Mo(100)/SnSe monolayer | r2SCAN+rVV10 (remark: the sheet didn't stay whole) | work per unit area to rigidly separate the interface 4.202 J/m^2 | vertical separation d_z at the interface 1.874 Å | contact work function 3.912 eV | vacuum-level shift ΔE_vac upon sheet adsorption 0.357 eV
MgFe2Ni3Sb3 (space group P63mc) | DFT-r2SCAN | average volume per atom 18 Å3/atom
GaSiSe3 (space group C2/m) | r2SCAN+rVV10 | E above hull 74 meV per atom | cohesive energy of the solid 3.69 eV atom⁻¹ | ρ 4.55 g/cm³
triclinic bismuth niobate, (001)-oriented surface, O-terminated, with Bi beneath, from the bulk band edges | DFT-HSE06 | surface electron affinity 3.7 eV
Cu(100)/NdTe(100) | r2SCAN+rVV10 | interfacial work of separation 1.67 J/m^2 | shortest nearest-neighbor distance across the interface 2.69 Å | junction contact potential 1.53 eV
ordered In0.5Al0.5N (space group Pmc21), vacant Al site (Va_Al) | r2SCAN with HSE06 band edges | N_unpaired (q = +3) 0.00 | N_unpaired (q = +1) 0.00 | N_unpaired (q = 0) 1 | N_unpaired (q = -1) 2 | N_unpaired (q = -2) 1 | N_unpaired (q = -3) 0.00
Ba2Ru2O7 (space group Ima2) | DFT-HSE06 | calculated E_g (direct) 1.54 eV
La3NdSi4O5N6 (space group P213) | DFT-PBEsol | bulk modulus B_0 126 GPa
Ti2Ru3As2 (space group R3m), Te-for-As substitution (Te_As), site 3a at 0 0 0.74 | DFT-HSE06 (remark: further charges may be stable) | trap level E_t − E_v (+/0) 0.89 eV | donor ionization energy (+/0) 0.00 eV
amorphous Al78Si17Sr5 oxide | r2SCAN with HSE06's shift (remark: a learned potential made the glass) | calculated optical band gap (Tauc) 5.892 eV | refractive index at 633 nm 1.636
GaAs–GaAs0.75Sb0.25 heterointerface, pseudomorphic on GaAs(001) | HSE06 + SOC | conduction-band edge of the second layer above that of the first layer 0.0212 eV | valence-band edge of the first layer above that of the second layer -0.384 eV | calculated band gap of the first layer 1.30 eV | calculated band gap of the second layer 0.941 eV
gamma-erbium disilicate | DFT-r2SCAN | root mean square displacement (RMSD) of O along the crystallographic a axis at 298 K 0.088 Å | root mean square displacement (RMSD) of O along the crystallographic b axis at 298 K 0.087 Å | 298 K rms displacement ⟨u_c²⟩^(1/2) of oxygen atoms 0.090 Å
ordered SnS0.25Te0.75 (space group R-3m), +2% uniaxial strain along [11-20] | DFT-PBEsol (remark: doubtful: differences from other cells or methods may come from unequal k-meshes, smearings or other settings) | minimum optical phonon frequency ω_min at the Γ point (imaginary modes negative) -38.13 cm⁻¹
SrRh2Ir (space group R-3m) | DFT-r2SCAN | g(E_F) 1.06 per eV per atom
C16H12N2O2 (space group P21/c) | DFT-HSE06 | calculated bandgap 2.7 eV
Na2Al2Si3O10·3H2O (space group Cc) | DFT-r2SCAN | effective mass of electrons 0.51 m₀
InSiS3 (space group P-31m), at 300 K | r2SCAN+rVV10 | cubic-to-harmonic force ratio in percent at classical thermal displacements 16 | four-phonon scattering as a percentage of all scattering of heat-carrying phonons 6 | off-diagonal contribution to lattice thermal conductivity in percent 3
LaIrAl4 (space group Cmcm) | DFT-r2SCAN | reflectance at 450 nm 52 % | reflectance at 550 nm 54 % | reflectance at 633 nm 59 % | reflectance at 650 nm 60 %
zinc blende Si0.5Ge0.5, C-for-Si substitution paired with a Sn-for-Ge substitution (C_Si–Sn_Ge), an ordered alloy | DFT-HSE06 (remark: C_Si–Sn_Ge(0) can rearrange into a lower defect; shallow levels aren't counted) | only thermodynamically stable charge state 0 e
Co2Ir (space group Cm) | DFT-r2SCAN | magnetic moment per atom 1.4 Bohr magnetons per atom
IGZO (InGaZnO4) (space group P2/m), F-for-O substitution paired with a Sn-for-Ga substitution (F_O–Sn_Ga), an ordered alloy | PBE0 | binding energy (positive means attraction) for F_O (q = +1) + Sn_Ga (q = +1) -> (F_O-Sn_Ga) (q = +2) -0.81 eV
ScZrN2 (space group P4/mmm) | DFT-r2SCAN | negative of the reaction energy with solid Cu 0.00 eV per Cu atom | mass of Cu taken up in step 1 relative to initial sample mass 0.0 %
MgPtIn4 (space group I4/mcm) | DFT-r2SCAN | bare intraband plasma frequency ħω_p 4.94 eV | minimum unscreened plasma energy over polarizations 4.06 eV | lowest plasmon energy 12.15 eV | quasi-static Q_LSPR (−ε_1/ε_2) at 633 nm 0.16 | solar absorptance α_s (opaque) 32 % | light transmittance τ_v of a 10 nm layer 14 %
Sc3Zr3NiTe2 (space group P-62m) | DFT-r2SCAN | bulk modulus B_0 101 GPa